r2SCAN+rVV10 run on tetragonal Tl₂SrCl₄ (P4/mmm) finished: volume of the conventional unit cell (Z = 1) = 193.3 Å³
HSE06 run on monoclinic Sr₂LaHfO₆ (C2/m) finished: unit cell volume = 314.4 Å³, number of formula units Z = 2
r2SCAN+U run on rock-salt cobaltous oxide (Fm3̄m) finished: unit-cell volume (8 atoms) = 77.36 Å³
r²SCAN run on hexagonal Zr₆FeGa₂ (P6̄2m) finished: conventional cell volume = 179.2 Å³, number of formula units Z = 1, volume per atom = 19.91 Å³
HSEsol run on hexagonal Ni₆Ge₂Si (P6̄) (remark: doubtful: it relaxed to a cell whose proportions differ from the given one's by over 8%) finished: unit cell volume = 100.2 Å³, number of atoms in the cell = 9
GGA-PBEsol run on Nb5Ge3 (I4/mcm) finished: unit cell volume (Z = 4) = 526.8 Å³, volume per atom = 16.46 Å³
GGA-PBEsol run on trigonal AlBN₂ (P3m1) finished: unit cell volume (8 atoms) = 65.48 Å³
GGA-PBEsol run on calcite-type gallium orthoborate finished: conventional cell volume (hexagonal axes, Z = 6) = 258.0 Å³
MACE-MPA-0 (machine-learned potential) run on monoclinic MgZnO₂ (C2) finished: cell volume (24 atoms) = 294.9 Å³
GGA-PBEsol run on hexagonal Ti₂ZrRuN₄ (P6̄m2) finished: volume of the unit cell = 81.79 Å³, number of formula units Z = 1
GGA-PBEsol run on rhombohedral Y₂GaInN₄ (R3m) finished: volume of the unit cell (hexagonal axes) = 303.5 Å³, number of formula units Z = 3
AM05 run on monoclinic Sr₂N₂H (C2/c) finished: volume of the conventional unit cell (Z = 4) = 356.2 Å³
GGA-PBE run on orthorhombic Mg₂Pt₂Ga (Immm) finished: volume of the conventional unit cell = 177.8 Å³, number of atoms in the cell = 10
r²SCAN run on monoclinic La₅Os₂O₁₂ (C2/m) finished: unit cell volume (Z = 2) = 576.5 Å³
r²SCAN run on orthorhombic K₃PaO₄ (Cmmm) finished: volume of the conventional unit cell (16 atoms) = 290.6 Å³
GGA-PBE run on monoclinic KBaUTe₃ (C2/m) finished: unit-cell volume (Z = 4) = 943.0 Å³, volume per atom = 39.29 Å³
MACE-MPA-0 (machine-learned potential) run on orthorhombic ScGe₂ (scandium digermanide) (Cmcm) finished: cell volume V = 224.5 Å³, number of formula units Z = 4
rev-vdW-DF2 run on rhombohedral DyBiSe₃ (R3m) finished: unit cell volume (hexagonal axes, Z = 3) = 426.8 Å³, volume per atom = 28.45 Å³
GGA-PBEsol run on CaZrN2 (I-42d) finished: volume of the unit cell (Z = 4) = 258.0 Å³, volume per atom = 16.13 Å³
r²SCAN run on orthorhombic Ca₂Al₂O₅ (C2A) (Ima2) finished: unit-cell volume = 406.1 Å³, number of atoms in the cell = 36, volume per atom = 11.28 Å³
r2SCAN+SOC run on hexagonal Pt₂Te (P6₃/mmc) finished: conventional cell volume = 117.3 Å³, number of formula units Z = 2
r²SCAN run on Ca3CoC4 (C2/m) finished: volume of the conventional unit cell (16 atoms) = 242.9 Å³
GGA-PBEsol run on orthorhombic PdAuBi₈ (C222) finished: cell volume = 565.4 Å³, number of formula units Z = 2, volume per atom = 28.27 Å³
LDA run on WC-type zirconium monosulfide (P6̄m2) finished: volume of the conventional unit cell = 34.07 Å³, number of formula units Z = 1, volume per atom = 17.03 Å³
GGA-PBEsol run on In2AsP (P-4m2) finished: conventional cell volume = 83.95 Å³, number of formula units Z = 1
PET-OMat-S (machine-learned potential) run on tetragonal SrAu₅Zn (I4̄m2) finished: unit cell volume = 283.0 Å³, number of formula units Z = 2
GGA-PBEsol run on monoclinic Be₃ZnO₃Se (Pm) finished: conventional cell volume = 86.81 Å³, number of atoms in the cell = 8
r²SCAN run on trigonal GaAlN₂ (P3m1) finished: cell volume V = 130.9 Å³, number of formula units Z = 3
PET-OMAD-S (machine-learned potential) run on Cs2MgPbS4 (I-42m) finished: unit cell volume = 469.7 Å³, number of formula units Z = 2, volume per atom = 29.35 Å³
r²SCAN run on trigonal LiZnGa₉TeO₁₈ (P3) finished: conventional cell volume = 293.7 Å³, number of formula units Z = 1
RPBE run on cubic CoNiCuGa (F4̄3m) finished: unit cell volume (16 atoms) = 196.6 Å³, volume per atom = 12.29 Å³
r2SCAN+U run on triclinic V₃O₄ (P1̄) finished: cell volume (Z = 1) = 73.15 Å³